- O5Ti2Y in C2/c: hybrid DFT (HSE06) average altermagnetic spin splitting (HSE06) 0.025 eV
- F4LiMn in I41md: a test of r2SCAN+U's magnetic order (no splitting calculated) (remark: not an altermagnet) average altermagnetic spin splitting (HSE06) 0.000 eV
- O6RuTi2 in P42/mnm: a test of r2SCAN+U's magnetic order (no splitting calculated) (remark: not an altermagnet) average altermagnetic spin splitting (HSE06) 0.000 eV